[r2SCAN] La3Ge2Si4 (space group #12): mean Bader effective charge Q_B of La = 1.44 e, mean Bader effective charge Q_B of Ge = -0.86 e, mean Bader effective charge Q_B of Si = -0.65 e
[r2SCAN] PdFeTi2 (space group #123): mean Bader effective charge Q_B of Ti = 1.28 e, mean Bader effective charge Q_B of Fe = -1.23 e, mean Bader effective charge Q_B of Pd = -1.33 e
[r2SCAN] Al3YLa (space group #63): mean Bader effective charge Q_B of La = 1.37 e, mean Bader effective charge Q_B of Y = 1.53 e, mean Bader effective charge Q_B of Al = -0.97 e
[r2SCAN] RhVNb2 (space group #131): mean Bader effective charge Q_B of Nb = 0.61 e, mean Bader effective charge Q_B of V = 0.63 e, mean Bader effective charge Q_B of Rh = -1.85 e